First-principles data

With r2SCAN+D3(BJ), we obtain for 1T-NbS2 [P-3m1] a unit cell volume of 57.99 Å³ and a number of formula units Z of 1.

Calculations on Sb8O8BrCl3F4 [Pm] with r2SCAN+rVV10 yield a unit cell volume of 514.8 Å³ and a number of atoms in the cell of 24.